Simulation summary

r2SCAN+rVV10 run on lanthanum platinum bromide (La₆PtBr₁₀) (#2) finished: net magnetization = 0.0 μB/atom
r2SCAN run on Hg₂Ge₃S₇ (#3) finished: net magnetization = 0.0 μB/atom
r2SCAN run on DyHgSn intermetallic (#194) (remark: 4f moments left out) finished: net magnetization = 0.0 μB/atom
LDA run on ScIn intermetallic (#123) finished: net magnetization = 0.0 μB/atom
HSE06 run on Mg₂Sn(CN₂)N₂ (#119) finished: net magnetization = 0.0 μB/atom
PBE run on cubic Laves phase SrPd2 (Fd-3m) finished: net magnetization = 0.0 μB/atom
r2SCAN+rVV10 run on RaPdHgIn₂ intermetallic (#107) finished: net magnetization = 0.0 μB/atom
r2SCAN run on CuCo(CO₃)₂ (#2) finished: net magnetization = 0.2 μB/atom
PBE run on sodium copper arsenide (Na₄CuAs₂) (#166) finished: net magnetization = 0.0 μB/atom
r2SCAN run on sodium manganese fluoride (NaMn₂F₆) (#14) finished: net magnetization = 1.0 μB/atom
r2SCANh run on CuRhO(PO4) (C2/c) finished: net magnetization = 0.0 μB/atom
r2SCAN run on TlMn3O6 (Cmcm) finished: net magnetization = 0.0 μB/atom